Simulation summary

| Compound | Space group | Functional | Result |
|---|---|---|---|
| NiCu2Be2 | P4/mmm | r²SCAN | cell volume (Z = 2) 96.00 Å³ |
| Zn2HgS2Se | Cm | MACE-MPA-0 (machine-learned potential) | volume of the unit cell 280.7 Å³; number of atoms in the cell 12 |
| Nb2TaMo | C2/m | GGA-PBEsol | unit-cell volume (8 atoms) 135.1 Å³ |
| In2WO4 | C2/c | GGA-PBE | conventional cell volume 784.3 Å³; number of formula units Z 4 |
| AgCuGa2Se4 | I-42m | BEEF-vdW | volume of the unit cell 396.7 Å³; number of atoms in the cell 16 |
| Cs2TlV3F12 | P-1 | r²SCAN+U | volume of the unit cell (Z = 1) 309.1 Å³ |
| Ga2PAs | P-4m2 | GGA-PBEsol | unit cell volume 170.7 Å³; number of formula units Z 2 |
| half-Heusler HfPtSn | - | vdW-DF-cx | volume of the unit cell 251.9 Å³; number of formula units Z 4 |
| RuCoCuAl | P4mm | GGA-PBEsol | conventional cell volume (Z = 1) 48.21 Å³; volume per atom 12.05 Å³ |
| HgTlAlSeTe3 | P1 | r²SCAN | conventional cell volume (7 atoms) 231.9 Å³ |
| K2TlBiI4Br2 | P1 | GGA-PBEsol | unit cell volume 430.3 Å³; number of atoms in the cell 10 |
| LaHfSi4C2N5 | Cmc21 | r²SCAN | unit cell volume (52 atoms) 601.1 Å³ |
| half-Heusler titanium nickel tin | - | SevenNet-0+D3(BJ) (machine-learned potential) | unit cell volume (12 atoms) 202.5 Å³; volume per atom 16.88 Å³ |
| FePb | P6/mmm | HISS | volume of the unit cell 130.2 Å³; number of atoms in the cell 6; volume per atom 21.70 Å³ |
| Al2Ga2N3P | Cm | SCAN+rVV10 | unit-cell volume (16 atoms) 205.0 Å³ |
| ZnO | P63/mmc | PBE+D3(BJ) | volume of the unit cell 56.80 Å³; number of formula units Z 2 |